Calculations on α-CsCl (Pm-3m) with SevenNet-0 (machine-learned potential) yield a cell volume V (Z = 1) of 74.57 Å³ and a volume per atom of 37.29 Å³.

Calculations on Eu (Im-3m) with r2SCAN+D4 yield a cell volume V (2 atoms) of 85.38 Å³.

With SevenNet-l3i5 (machine-learned potential), we obtain for ilmenite BiNaO3 (R-3) a cell volume V (hexagonal axes, Z = 6) of 454.6 Å³.

With PBE+U, we obtain for K2MnFeF8 (P21/c) a cell volume V of 359.5 Å³ and a number of atoms in the cell of 24.

With DFT-r2SCAN, we obtain for PbV5 (Cmmm) a cell volume V (Z = 2) of 178.1 Å³ and a volume per atom of 14.84 Å³.

With DFT-PBEsol, we obtain for Al2K2Se3S (P1) a cell volume V of 260.1 Å³ and a number of formula units Z of 1.

With PET-OMAD-S (machine-learned potential), we obtain for BiYRb2S4 (P2/m) a cell volume V (Z = 1) of 217.5 Å³.

Calculations on Ga2Si2O7 (C2/m) with DFT-HSE06 yield a cell volume V of 228.4 Å³ and a number of atoms in the cell of 22.